First-principles data

Calculations on PbIn₄Sr₃ (Cmcm) with HSE06 + SOC yield a undoped carriers of each sign (300 K) of 3.2e+20 per cm³, a undoped carriers of each sign (600 K) of 3.7e+20 per cm³ and a undoped carriers of each sign (900 K) of 4.6e+20 per cm³.

Calculations on trizirconium tetranitride (Zr₃N₄) (Fd3̄m) with r2SCAN + SOC (remark: The undoped crystal's own electrons and holes change the coefficient by 10 μV/K or more up to 10¹⁸ per cm³ at 900 K, and the second set's often at heavier doping and lower temperature too. Those values hang on the gap, and on giving electrons and holes the same relaxation time. r2SCAN usually makes a gap too narrow. HSE06 gives these bands a gap of 1.59 eV) yield a undoped carriers of each sign (600 K) of 9.4e+15 per cm³ and a undoped carriers of each sign (900 K) of 4.3e+17 per cm³.

With r2SCAN + SOC, we obtain for Bi2TeSe2 (R3m) (remark: The undoped crystal's own electrons and holes change the coefficient by 10 μV/K or more up to 10¹⁸ per cm³ at 300 K, up to 10¹⁹ at 600 K and up to 10²⁰ at 900 K, and the second set's often at heavier doping and lower temperature too. Those values, of which some even have their sign reversed, hang on the gap, and on giving electrons and holes the same relaxation time. r2SCAN usually makes a gap too narrow. HSE06 gives these bands a gap of 0.05 eV) a undoped carriers of each sign (300 K) of 7.9e+17 per cm³, a undoped carriers of each sign (600 K) of 6.8e+18 per cm³ and a undoped carriers of each sign (900 K) of 2.3e+19 per cm³.

With r2SCAN + SOC, we obtain for W₂ScCuO₈ (P1̄) (remark: The undoped crystal's own electrons and holes change the coefficient by 10 μV/K or more up to 10¹⁹ per cm³ at 900 K, and the second set's often at heavier doping and lower temperature too. Those values, of which some even have their sign reversed, hang on the gap, and on giving electrons and holes the same relaxation time. r2SCAN usually makes a gap too narrow. HSE06 gives these bands a gap of 2.08 eV) a undoped carriers of each sign (600 K) of 1.8e+16 per cm³ and a undoped carriers of each sign (900 K) of 1.3e+18 per cm³.

Calculations on Ba2BiSbS5 (Cmc21) with r2SCAN + SOC (remark: The undoped crystal's own electrons and holes change the coefficient by 10 μV/K or more up to 10²⁰ per cm³ at 300 K, up to 10²⁰ at 600 K and up to 10²⁰ at 900 K, and the second set's often at heavier doping and lower temperature too. Those values hang on the gap, and on giving electrons and holes the same relaxation time. r2SCAN can close a real gap. HSE06 gives these bands a gap of 0.22 eV) yield a undoped carriers of each sign (300 K) of 1.8e+19 per cm³, a undoped carriers of each sign (600 K) of 5.1e+19 per cm³ and a undoped carriers of each sign (900 K) of 9.6e+19 per cm³.

With HSE06 + SOC, we obtain for Cd₅TeS₄ (R3m) a undoped carriers of each sign (300 K) of 1e+16 per cm³, a undoped carriers of each sign (600 K) of 5.3e+17 per cm³ and a undoped carriers of each sign (900 K) of 2.6e+18 per cm³.

With r2SCAN + SOC, we obtain for chalcopyrite BeGeAs₂ (remark: The undoped crystal's own electrons and holes change the coefficient by 10 μV/K or more up to 10¹⁸ per cm³ at 900 K, and the second set's often at heavier doping and lower temperature too. Those values hang on the gap, and on giving electrons and holes the same relaxation time. r2SCAN usually makes a gap too narrow. HSE06 gives these bands a gap of 1.19 eV) a undoped carriers of each sign (600 K) of 1.1e+16 per cm³ and a undoped carriers of each sign (900 K) of 3.5e+17 per cm³.

With HSE06 + SOC, we obtain for Ga₂Sr₃P₄ (Pnnm) a undoped carriers of each sign (600 K) of 5.2e+14 per cm³ and a undoped carriers of each sign (900 K) of 5e+16 per cm³.

Calculations on Zr₂Ba₃S₇ (I4/mmm) with HSE06 + SOC yield a undoped carriers of each sign (600 K) of 6.1e+14 per cm³ and a undoped carriers of each sign (900 K) of 6.6e+16 per cm³.

Calculations on AgLaBaTe₂Se (Cmcm) with r2SCAN + SOC yield a undoped carriers of each sign (600 K) of 3.7e+14 per cm³ and a undoped carriers of each sign (900 K) of 4e+16 per cm³.

With r2SCAN + SOC, we obtain for wurtzite aluminium antimonide (remark: The undoped crystal's own electrons and holes change the coefficient by 10 μV/K or more up to 10¹⁸ per cm³ at 900 K, and the second set's often at heavier doping and lower temperature too. Those values hang on the gap, and on giving electrons and holes the same relaxation time. r2SCAN usually makes a gap too narrow. HSE06 gives these bands a gap of 1.42 eV) a undoped carriers of each sign (900 K) of 6.2e+16 per cm³.

Calculations on ZnHgSe₂ (Pmn2₁) with HSE06 + SOC yield a undoped carriers of each sign (600 K) of 3.5e+15 per cm³ and a undoped carriers of each sign (900 K) of 1e+17 per cm³.

Calculations on Ge₂TeSe (R3̄m) with r2SCAN + SOC (remark: The undoped crystal's own electrons and holes change the coefficient by 10 μV/K or more up to 10¹⁸ per cm³ at 600 K and up to 10¹⁹ at 900 K, and the second set's often at heavier doping and lower temperature too. Those values hang on the gap, and on giving electrons and holes the same relaxation time. r2SCAN usually makes a gap too narrow. HSE06 gives these bands a gap of 0.44 eV) yield a undoped carriers of each sign (300 K) of 5.8e+16 per cm³, a undoped carriers of each sign (600 K) of 1.8e+18 per cm³ and a undoped carriers of each sign (900 K) of 1.1e+19 per cm³.

With HSE06 + SOC, we obtain for In₃Bi₃S₈ (R3̄m) a undoped carriers of each sign (300 K) of 2.2e+21 per cm³, a undoped carriers of each sign (600 K) of 2.2e+21 per cm³ and a undoped carriers of each sign (900 K) of 2.2e+21 per cm³.

With HSE06 + SOC, we obtain for tungsten sulfide selenide (WSeS) (P3̄m1) a undoped carriers of each sign (600 K) of 7e+15 per cm³ and a undoped carriers of each sign (900 K) of 2.6e+17 per cm³.

Calculations on CdO (Fm-3m) with HSE06 + SOC yield a undoped carriers of each sign (600 K) of 1.5e+16 per cm³ and a undoped carriers of each sign (900 K) of 5e+17 per cm³.